Simulation summary

| formula | symmetry | system | method | result |
|---|---|---|---|---|
| IrTh2As2 | P63/mmc, no. 194 | - | r2SCAN | ε_2^inter(0.5 eV) 8.2; ε_2^inter(0.75 eV) 20; ε_2^inter(1 eV) 31; ε_2^inter(1.25 eV) 15; ε_2^inter(1.5 eV) 9.8; ε_2^inter(2 eV) 15 |
| NiZrP | P-6m2, no. 187 | - | r2SCAN | formation energy -1.26 eV per atom |
| Os3Ba2KO12 | R-3m, no. 166 | - | HSE06 | maximum magnitude of the atomic-sphere moment μ(Os) 0.13 μB |
| β-Si3N4 | P63/m, no. 176 | antisite Si on the N sublattice next to antisite Si on the N sublattice (SiN–SiN) | PBE0 | transition level (+2/0) above E_v 1.58 eV; transition level (0/-2) above E_v 5.36 eV |